compound	space group	functional	remark	result
Tl$_4$Ti$_3$F$_{13}$	I-4m2, tetragonal	r2SCAN+U	the magnetic order is undecided	total magnetic moment 3.0 μB/formula unit
EuPtTiTe$_5$	Pm, monoclinic	r²SCAN	the magnetic order is undecided	total moment μ$_{tot}$ 7.01 μB per formula unit
AgMnO$_2$	Cmcm, orthorhombic	PBEsol	other calculations of this phase find no net moment	net moment 3.95 μB/formula unit
Re$_2$P	Pnma, orthorhombic	r²SCAN	-	magnetic moment 0.00 μB/formula unit
LiPdTl₂	No. 225	r²SCAN	-	magnetic moment 0.00 μB/formula unit
Ni$_2$GaO$_4$	Fd-3m, cubic	r²SCAN	-	net moment per formula unit 3.00 μB
Li2CrO4	Cmcm	r²SCAN	-	total moment μ$_{tot}$ 0.00 μB per formula unit
tetragonal TlInSe2	I4/mcm	rev-vdW-DF2	-	net magnetisation per formula unit 0.00 μB
alpha-stannous sulfide	Pnma, orthorhombic	r2SCAN+rVV10	-	magnetic moment 0.00 μB per formula unit
MgMnPt$_2$	Pmmm, orthorhombic	PBEsol	-	net moment 0.00 μB/formula unit
Fe2Ir4Pt3	C2/m	LDA	not the ground state	net moment per formula unit 5.13 μB
RbNa$_3$Mg$_4$F$_{12}$	Pmn2$_1$, orthorhombic	r²SCAN	-	total spin moment per formula unit 0.00 μB